Simulation summary

When ε-TiO is calculated with GFN1-xTB (tight binding), the lowest zone-center optical phonon frequency (negative if imaginary) is 179.6 1/cm.

When CsSnBi intermetallic (P63mc) is calculated with PET-MAD-S 1.6 (machine-learned potential), the lowest zone-center optical phonon frequency (negative if imaginary) is 27.19 1/cm.

We ran MACE-MPA-0+D3(BJ) (machine-learned potential) on ZnSc2SnN4 (I-4) and found that its lowest zone-center optical phonon frequency (negative if imaginary) is 129.5 1/cm.

When HfSnGe2O8 (Cmmm) is calculated with PET-MAD-S 1.6 (machine-learned potential), the lowest zone-center optical phonon frequency (negative if imaginary) is 96.43 1/cm, the direction-averaged lattice contribution to the thermal conductivity at 300 K is 20.28 W/m·K and the mean κ_lat of the monoisotopic crystal at T = 300 K is 20.76 W/m·K.

When HfTiMnIr intermetallic (P4mm) is calculated with DFT (PBEsol), the lowest zone-center optical phonon frequency (negative if imaginary) is 116.3 1/cm.

When barium molybdenum oxide (Ba3MoO6) (C2/m) ((010) in-plane biaxial strain of +1%) is calculated with DFT (r2SCAN), the lowest zone-center optical phonon frequency (negative if imaginary) is 74.33 1/cm, the one-third of the trace of the high-frequency dielectric tensor is 4.452 and the directionally averaged long-wavelength refractive index is 2.110.

We ran PET-OMat-S (machine-learned potential) on CoSn2 (I4/mcm) (+1.2% uniaxial strain along [100]) and found that its lowest zone-center optical phonon frequency (negative if imaginary) is 95.68 1/cm.

We ran vdW-DF2 on γ-Mg2GeO4 ([001] axis strained uniaxially by -3%) and found that its lowest zone-center optical phonon frequency (negative if imaginary) is 190.9 1/cm.

We ran DFT (PBEsol) on Sr2CuZnO4 (P4/mmm) (+1% biaxial strain in the (001) plane) and found that its lowest zone-center optical phonon frequency (negative if imaginary) is 42.63 1/cm.

When Lu2Mn3NiGa4 intermetallic (C222) is calculated with MACE-MPA-0 (machine-learned potential) (remark: not the ground state), the lowest zone-center optical phonon frequency (negative if imaginary) is 46.73 1/cm.

We ran DFT (PBEsol) on MgNb2Ti intermetallic (P4/mmm) and found that its lowest zone-center optical phonon frequency (negative if imaginary) is 86.92 1/cm.

When titanium tantalum cobalt germanide (TiTaCo2Ge2) (P4mm) (at the lattice parameters of TiTaV2Ge2) is calculated with SevenNet-0 (machine-learned potential), the lowest zone-center optical phonon frequency (negative if imaginary) is 87.50 1/cm.

We ran DFT (PBEsol) on magnesium zinc sulfide (MgZn4S5) (R3m) and found that its lowest zone-center optical phonon frequency (negative if imaginary) is 42.66 1/cm, its one-third of the trace of the high-frequency dielectric tensor is 5.670, its directionally averaged long-wavelength refractive index is 2.381 and its extraordinary minus ordinary refractive index is -0.027.

We ran PET-OMAD-S (machine-learned potential) on HfFeGa5 (P4/mmm) (-3.6% uniaxial strain along [100]) and found that its lowest zone-center optical phonon frequency (negative if imaginary) is 86.11 1/cm.

We ran DFT (r2SCAN) on lithium gallium rhodium oxide (Li2GaRhO4) (P2/m) (at the lattice parameters of Li2InRhO4) (remark: doubtful: two programs disagree under PBEsol) and found that its lowest zone-center optical phonon frequency (negative if imaginary) is -39.70 1/cm.

We ran DFT (PBEsol) on Mg2SeTe (P4/mmm) and found that its lowest zone-center optical phonon frequency (negative if imaginary) is 36.63 1/cm.